Within r²SCAN+rVV10, Ca₂CuLaSe₄ (Cmcm, No. 63) is found to have an elastic constant (C11) of 130 GPa, an elastic constant (C12) of 43.8 GPa, an elastic constant (C13) of 31.3 GPa, an elastic constant (C22) of 96.0 GPa, an elastic constant (C23) of 43.3 GPa and an elastic constant (C33) of 91.1 GPa.
Within HSE06, a Si substitutional on Ta in a-O₇₁.₄₃Ta₂₈.₅₇ (mean over sites) (remark: this method missed its lab check; a learned potential made the glass; only 1 of 6 sites gave a value) is found to have a vertical level above valence band (charge -1 to 0) of 0.04 eV and a vertical level below conduction band (charge -1 to 0) of 4.85 eV.
Ni₂S₄Sn (Fd3̄m, No. 227) was studied in LDA, where its density of states within about 0.4 eV of the Fermi level equals 0.671 states/eV per atom, its shear modulus (Hill average) equals 13.86 GPa, its Young's modulus (Hill average) equals 39.82 GPa, its elastic constant C11 equals 107.5 GPa, its elastic constant C12 equals 102.1 GPa and its elastic constant C44 equals 34.23 GPa.
Bi₃In₂Sn₂ (Cmmm, No. 65) was studied in r²SCAN+rVV10, where its field gradient Vzz (In) equals 2.44 ×10²¹ V/m², its field gradient's asymmetry (In) equals 0.31, its quadrupole coupling size (In) equals 45.5 MHz, its highest NQR line (In) equals 7.52 MHz, its field gradient Vzz (Sn) equals -3.45 ×10²¹ V/m² and its field gradient's asymmetry (Sn) equals 0.29.